Simulation summary

## PdSrO<sub>3</sub> [No. 186]
r2SCAN meta-GGA results
volume of the conventional unit cell (Z = 2): 139.4 Å³
volume per atom: 13.94 Å³

## Ti3NbC4 [Cmmm]
r2SCAN+rVV10 results
volume of the conventional unit cell (Z = 2): 166.1 Å³

## GaAu<sub>4</sub>La<sub>2</sub>Si<sub>3</sub> [No. 115]
r2SCAN meta-GGA results
conventional cell volume (10 atoms): 199.2 Å³

## GaZn<sub>2</sub>LiSe<sub>4</sub> [No. 121]
r2SCAN meta-GGA results
cell volume (16 atoms): 366.6 Å³

## BiBa<sub>4</sub>O<sub>6</sub> [No. 167]
r2SCAN meta-GGA results
unit-cell volume (hexagonal axes): 1261 Å³
number of formula units Z: 6

## NpY<sub>3</sub>K<sub>4</sub>Se<sub>8</sub> [No. 166]
r2SCAN+rVV10 results
cell volume V (hexagonal axes, Z = 3): 1392 Å³

## W<sub>3</sub>ZrSi<sub>8</sub> [No. 38]
GGA-PBEsol results
volume of the conventional unit cell: 348.8 Å³
number of formula units Z: 2

## GaAs
DFT-LDA results
unit cell volume: 177.7 Å³
number of formula units Z: 4

## C36 Ni<sub>2</sub>Mg
r2SCAN meta-GGA results
volume of the unit cell (24 atoms): 307.0 Å³
volume per atom: 12.79 Å³

## UCdO4 [R-3m]
r2SCAN+SOC results
unit cell volume (hexagonal axes, Z = 3): 225.9 Å³
volume per atom: 12.55 Å³

## Zn<sub>2</sub>CdMg<sub>2</sub>S<sub>5</sub> [No. 36]
r2SCAN meta-GGA results
cell volume V (40 atoms): 875.6 Å³

## A15 PtNb<sub>3</sub>
GGA-PBE results
unit cell volume (8 atoms): 139.2 Å³
volume per atom: 17.40 Å³

## In<sub>4</sub>AlAs<sub>4</sub>Bi [No. 8]
r2SCAN-L results
conventional cell volume (Z = 2): 590.2 Å³

## HfSi<sub>3</sub>C<sub>2</sub>Ge<sub>2</sub> [No. 156]
DFT-LDA results
unit-cell volume (8 atoms): 132.0 Å³

## Fr2AgScBr2Cl4 [I4/mmm]
PET-MAD-S 1.6 (machine-learned potential) results
volume of the conventional unit cell (Z = 2): 614.7 Å³

## AgRe [No. 221]
RPBE results
cell volume V (2 atoms): 32.18 Å³